Computed values

With r2SCAN+rVV10 with HSE06 band edges, we obtain for Pm-3m Ca3PN(100) on Fm-3m RbCl(100) a valence band offset (Ca$_{3}$PN relative to RbCl) of 5.25 eV and a conduction band offset (Ca$_{3}$PN relative to RbCl) of 0.57 eV. Calculations on CuGaO$_{2}$(01-12) on PdSe$_{2}$(001) with r2SCAN+rVV10 with HSE06 band edges yield a valence band offset (CuGaO$_{2}$ relative to PdSe$_{2}$) of -0.900 eV. With r2SCAN+rVV10 with HSE06 band edges, we obtain for CsPbCl$_{3}$(100) on AgCuS(010) a valence band offset (CsPbCl$_{3}$ relative to AgCuS) of -0.63 eV. Calculations on Sc$_{2}$S$_{3}$(001) on ZnAl$_{2}$S$_{4}$(110) with r2SCAN+rVV10 with HSE06 band edges yield a valence band offset (Sc$_{2}$S$_{3}$ relative to ZnAl$_{2}$S$_{4}$) of 0.94 eV and a conduction band offset (Sc$_{2}$S$_{3}$ relative to ZnAl$_{2}$S$_{4}$) of -0.54 eV. Calculations on I-42d MgSiAs2(001) on F-43m BeTe(100), fit 2 with r2SCAN+rVV10 with dielectric-dependent hybrid r2SCAN band edges (remark: not checked against measurements) yield a valence band offset (MgSiAs$_{2}$ relative to BeTe) of -0.38 eV and a conduction band offset (MgSiAs$_{2}$ relative to BeTe) of -1.12 eV. Calculations on BaBr$_{2}$(100) on InGaAs$_{2}$(112) [zincblende (110)] with r2SCAN+rVV10 with HSE06 band edges yield a valence band offset (BaBr$_{2}$ relative to InGaAs$_{2}$) of -2.56 eV and a conduction band offset (BaBr$_{2}$ relative to InGaAs$_{2}$) of 2.07 eV. With r2SCAN+rVV10 with HSE06 band edges, we obtain for P21/c NdS2(100) on Fm-3m KH(100) (remark: 4f levels left out) a valence band offset (NdS$_{2}$ relative to KH) of 0.61 eV and a conduction band offset (NdS$_{2}$ relative to KH) of -2.88 eV. With r2SCAN+rVV10 with HSE06 band edges, we obtain for LaP(100) on InP(110), lattice match 2 a valence band offset (LaP relative to InP) of 1.08 eV and a conduction band offset (LaP relative to InP) of -0.226 eV. Calculations on Si(110) on AlGaAs$_{2}$(112) [zincblende (110)], lattice match 3 with HSE (remark: not checked against measurements) yield a valence band offset (Si relative to AlGaAs$_{2}$) of 0.02 eV and a conduction band offset (Si relative to AlGaAs$_{2}$) of -0.62 eV. With r2SCAN+rVV10 with HSE06 band edges, we obtain for RuAs$_{2}$(010) on hexagonal MoTe$_{2}$(0001) a valence band offset (RuAs$_{2}$ relative to MoTe$_{2}$) of -0.134 eV and a conduction band offset (RuAs$_{2}$ relative to MoTe$_{2}$) of -0.344 eV. With r2SCAN+rVV10 with HSE06 band edges, we obtain for KLaTe$_{2}$(10-11) on MnO$_{2}$(100) a valence band offset (KLaTe$_{2}$ relative to MnO$_{2}$) of 0.94 eV and a conduction band offset (KLaTe$_{2}$ relative to MnO$_{2}$) of 1.13 eV. With r2SCAN+rVV10 with HSE06 band edges, we obtain for ZrSiO$_{4}$(100) on InGaSb$_{2}$(001) [zincblende (100)] a valence band offset (ZrSiO$_{4}$ relative to InGaSb$_{2}$) of -5.43 eV and a conduction band offset (ZrSiO$_{4}$ relative to InGaSb$_{2}$) of 0.952 eV. Calculations on P63/mmc WSe2(0001) on R-3m RbTbSe2(0001) with r2SCAN+rVV10 with HSE06 band edges (remark: 4f levels left out) yield a valence band offset (WSe$_{2}$ relative to RbTbSe$_{2}$) of -0.86 eV and a conduction band offset (WSe$_{2}$ relative to RbTbSe$_{2}$) of -1.98 eV. Calculations on Cmcm InVO4(011) on P63mc ZnO(11-20) with r2SCAN+rVV10 with HSE06 band edges yield a valence band offset (InVO$_{4}$ relative to ZnO) of -0.955 eV and a conduction band offset (InVO$_{4}$ relative to ZnO) of 1.17 eV. With r2SCAN+rVV10 with HSE06 band edges, we obtain for P3121 Te(10-10) on Fm-3m LiBr(100) a valence band offset (Te relative to LiBr) of 2.59 eV and a conduction band offset (Te relative to LiBr) of -3.13 eV. Calculations on RuAl$_{2}$(101) on rhombohedral Al$_{2}$O$_{3}$(0001), lattice match 2 with r2SCAN+rVV10 with HSE06 band edges yield a valence band offset (RuAl$_{2}$ relative to Al$_{2}$O$_{3}$) of 4.17 eV and a conduction band offset (RuAl$_{2}$ relative to Al$_{2}$O$_{3}$) of -3.43 eV.